First-principles data

With DFT-PBE, we obtain for Zr2TaB6 (R-3m) a volume of the conventional unit cell (hexagonal axes, Z = 3) of 266.1 Å³ and a volume per atom of 9.857 Å³. With DFT (LDA), we obtain for LiAg2Al (Fm-3m) a cell volume V of 234.3 Å³ and a number of formula units Z of 4. Calculations on Ni3Sn (P63/mmc, No. 194) with r2SCAN+rVV10 yield a unit cell volume of 99.16 Å³ and a number of formula units Z of 2. Calculations on iron mononitride (FeN) (P63mc, No. 186) with DFT-r2SCAN yield a cell volume (Z = 2) of 44.24 Å³. With DFT-PBEsol, we obtain for CsTlK2S2 (Pmn21, No. 31) a volume of the conventional unit cell (12 atoms) of 379.5 Å³. With r2SCAN+rVV10, we obtain for Cu2SnCl6 (R-3, No. 148) a unit cell volume (hexagonal axes, 27 atoms) of 605.2 Å³. With DFT-r2SCAN, we obtain for Rh3In4 (R-3m, No. 166) a unit cell volume (hexagonal axes, Z = 3) of 384.3 Å³. With DFT-PBE, we obtain for half-Heusler MnNiAs a cell volume V of 178.9 Å³, a number of atoms in the cell of 12 and a volume per atom of 14.91 Å³. With r2SCAN+rVV10, we obtain for PdGeS (Pmn21, No. 31) a conventional cell volume of 105.1 Å³, a number of formula units Z of 2 and a volume per atom of 17.52 Å³. Calculations on Y3Sc5C2N2S4 (Cm, No. 8) with PET-OMat-S (machine-learned potential) yield a volume of the unit cell of 519.3 Å³ and a number of formula units Z of 2. With DFT-HSE06, we obtain for UCr4C4 (I4/m, No. 87) a cell volume V (18 atoms) of 182.5 Å³ and a volume per atom of 10.14 Å³. Calculations on Zr5FePt2 (Pbam, No. 55) with DFT-PBEsol yield a cell volume V (Z = 2) of 306.3 Å³.